Simulation summary

Crystal	Space group	Theory	Remark	Result
Co5Pt4Ge	P4/m	r2SCAN	-	magnetic moment 11.31 μB per formula unit
KAg2PS4	I-42m	r2SCAN+rVV10	-	total spin moment per formula unit 0.00 μB
CoPd2F9	P321	r2SCAN	-	total spin moment per formula unit 2.00 μB
FeCo2PdN	P4/mmm	rVV10	-	total spin moment per formula unit 6.13 μB
Sr2(NO3)(OH)3	P-62m	HSE06	-	magnetic moment 0.00 μB per formula unit
MnRh	Pm-3m	PBEsol	other calculations of this phase find no net moment	magnetic moment 4.04 μB/formula unit
Mg2CdCo4O7	R3m	SOGGA	another spin order may be lower	net magnetic moment 11.88 μB per formula unit
La3Ta2N6	I4/mmm	optB86b-vdW	-	net moment per formula unit 0.00 μB
GdP	Fm-3m	PBE	-	magnetic moment per formula unit 6.99 μB
Ti2VSnC2Sb	P3m1	r2SCAN	-	total magnetic moment 0.00 μB/formula unit
BaFeSi4O10	P4/ncc	r2SCAN+U	the magnetic order is undecided	total magnetic moment 4.0 μB per formula unit
CsCl3	Pnma	r2SCAN+rVV10	-	net magnetic moment 0.00 μB/formula unit
CaCrCl4	I4/mcm	r2SCAN+U+rVV10	-	magnetic moment 0.00 μB per formula unit
cobalt metagermanate (CoGeO3)	R3c	r2SCAN+U	-	net magnetic moment 0.00 μB/formula unit
Ta5C2PCl	P-3m1	r2SCAN+rVV10	-	net magnetic moment 0.00 μB per formula unit
AlWCo6	P4/mmm	LDA	another spin order may be lower	total spin moment 0.63 μB per formula unit
Y(OH)F2·H2O	P21/c	r2SCAN+rVV10	-	total magnetic moment 0.00 μB per formula unit
SrY2ZnO5	P21/m	r2SCAN	-	total spin moment 0.00 μB/formula unit
UPt4Au	F-43m	PBEsol	other calculations of this phase find no net moment	total spin moment per formula unit 1.30 μB
CsCl-type LiTl	-	r2SCAN	-	magnetic moment 0.00 μB per formula unit
Eu3CdO4	Pm-3m	PBEsol	another spin order may be lower	total spin moment 20.54 μB per formula unit
RuIrCo3	I4mm	PBEsol	doubtful; another spin order may be lower	magnetic moment 4.21 μB per formula unit
lithium metagermanate (Li2GeO3)	Cmc21	r2SCANh	-	net moment 0.00 μB/formula unit
HNiOCl	P63mc	SOGGA	another spin order may be lower	total spin moment 2.0 μB/formula unit